DFT results

Crystal & Space group & System & Method & Bulk modulus [GPa] \\
\hline
ZrTe2 & P63mc & - & r2SCAN+rVV10 & 26 \\
YCoRhGe2 & No. 119 & - & r²SCAN & 127 \\
BeGeN2 & No. 26 & - & r²SCAN & 212 \\
CuHg2GaTe4 & No. 111 & - & r2SCAN+rVV10 & 49 \\
Mg2ZrMnN4 & No. 10 & - & SevenNet-0 (machine-learned potential) & 181 \\
bismuth zinc oxyborate & No. 32 & - & r2SCAN+D3 & 109 \\
Nb3Ir & Pm-3n & - & GGA-PBEsol & 241 \\
Fe2PtNi4 & No. 44 & - & EAM (force field) & 168 \\
HfTaVO6 & No. 102 & - & r2SCAN+U & 228 \\
Sc2BC2 & No. 139 & - & r2SCAN+rVV10 & 150 \\
Os4Rh5 & I4/mmm & on the lattice of Os4Pt5 & GGA-PBEsol & 248 \\
BiVO3F & No. 14 & - & r2SCAN+U & 64 \\
AgAlGeO4 & I-4 & - & r2SCAN+rVV10 & 76 \\
LiScO2 & I41/amd & - & r²SCAN & 131 \\
Cu8Mg16In7TaSe32 & No. 1 & - & r2SCAN+rVV10 & 55 \\
Cu2HgSiSe4 & No. 121 & - & r²SCAN & 67 \\